DFT results

formula & symmetry & method & result \\
\hline
AlNiLaMg & Cmc2$_1$ & r2SCAN+rVV10 & volume of the unit cell 322.4 Å³; number of atoms in the cell 16 \\
MgLa$_2$Si$_2$ & P4/mbm & DFT (PBEsol) & volume of the unit cell 244.9 Å³; number of atoms in the cell 10; volume per atom 24.49 Å³ \\